Calculated properties

When NaInTe2 (I4/mcm) is calculated with r2SCAN+rVV10 and r2SCAN, the electron Frohlich coupling is 1.01, the electron polaron binding is 17 meV, the electron polaron mass is 0.29 m_e, the hole Frohlich coupling is 1.56, the hole polaron binding is 25 meV and the hole polaron mass is 0.72 m_e.

When Ca2MgSbAs (Cmc21) is calculated with r2SCAN+rVV10 and r2SCAN, the electron Frohlich coupling is 0.761, the electron polaron binding is 21 meV, the electron polaron mass is 0.40 m_e, the hole Frohlich coupling is 1.18, the hole polaron binding is 33 meV and the hole polaron mass is 1.2 m_e.

When CsAg3S2 (C2/m) is calculated with r2SCAN, the electron Frohlich coupling is 1.18, the electron polaron binding is 22 meV, the electron polaron mass is 0.32 m_e, the hole Frohlich coupling is 2.68, the hole polaron binding is 51 meV and the mean longitudinal polar phonon is 19 meV.

We ran r2SCAN on CuGaTeS (Cc) and found that its electron Frohlich coupling is 0.152, its electron polaron binding is 5.0 meV, its electron polaron mass is 0.13 m_e, its hole Frohlich coupling is 0.283, its hole polaron binding is 9.5 meV and its mean longitudinal polar phonon is 33 meV.

When AgIn2PSe2 (I-4m2) is calculated with r2SCAN+rVV10 and r2SCAN, the electron Frohlich coupling is 0.141, the electron polaron binding is 4.0 meV, the electron polaron mass is 0.057 m_e, the hole Frohlich coupling is 0.410, the hole polaron binding is 12 meV and the hole polaron mass is 0.60 m_e.

We ran r2SCAN on Sc2GaF9 (P-3m1) and found that its electron Frohlich coupling is 13.4, its hole Frohlich coupling is 10.3 and its mean longitudinal polar phonon is 64 meV.

We ran r2SCAN on AgAlSi3O8 (P-1) and found that its electron Frohlich coupling is 3.06, its electron polaron binding is 163 meV, its electron polaron mass is 1.0 m_e, its hole Frohlich coupling is 16.4 and its mean longitudinal polar phonon is 51 meV.

We ran r2SCAN+rVV10 and r2SCAN on WSe2 (P-6m2) and found that its electron Frohlich coupling is 0.015, its electron polaron binding is 0.42 meV, its electron polaron mass is 0.55 m_e, its hole Frohlich coupling is 0.018, its hole polaron binding is 0.54 meV and its hole polaron mass is 0.88 m_e.

When CaLaON (P4/mmm) is calculated with r2SCAN, the electron Frohlich coupling is 1.57, the electron polaron binding is 99 meV, the electron polaron mass is 0.55 m_e, the hole Frohlich coupling is 2.03, the hole polaron binding is 129 meV and the hole polaron mass is 0.98 m_e.

When TiGe2O6 (C2/c) is calculated with r2SCAN, the electron Frohlich coupling is 3.63, the electron polaron binding is 294 meV, the hole Frohlich coupling is 4.48, the hole polaron binding is 365 meV and the mean longitudinal polar phonon is 77 meV.

When ZnInGaSe2S2 (C2) is calculated with r2SCAN, the electron Frohlich coupling is 0.570, the electron polaron binding is 18 meV, the electron polaron mass is 0.22 m_e, the hole Frohlich coupling is 1.08, the hole polaron binding is 34 meV and the mean longitudinal polar phonon is 31 meV.

When CaWON2 (P1) is calculated with r2SCAN, the electron Frohlich coupling is 1.28, the electron polaron binding is 90 meV, the electron polaron mass is 0.94 m_e, the hole Frohlich coupling is 1.62, the hole polaron binding is 115 meV and the hole polaron mass is 1.7 m_e.

We ran r2SCAN on Zn3BeS4 (I-42m) and found that its electron Frohlich coupling is 0.573, its electron polaron binding is 27 meV, its electron polaron mass is 0.27 m_e, its hole Frohlich coupling is 1.03 and its hole polaron binding is 49 meV.

We ran r2SCAN+rVV10 and r2SCAN on Cs3Bi2Cl9 (P-3m1) and found that its electron Frohlich coupling is 3.64, its electron polaron binding is 82 meV, its electron polaron mass is 1.3 m_e, its hole Frohlich coupling is 7.70 and its mean longitudinal polar phonon is 21 meV.

We ran r2SCAN on BaTb2ZnO5 (Pnma) and found that its electron Frohlich coupling is 2.70, its electron polaron binding is 163 meV, its hole Frohlich coupling is 3.24, its hole polaron binding is 197 meV and its mean longitudinal polar phonon is 58 meV.

When RbScCr2O8 (C2/m) is calculated with r2SCAN, the electron Frohlich coupling is 4.65, the electron polaron binding is 249 meV, the electron polaron mass is 6.7 m_e, the hole Frohlich coupling is 7.32 and the mean longitudinal polar phonon is 51 meV.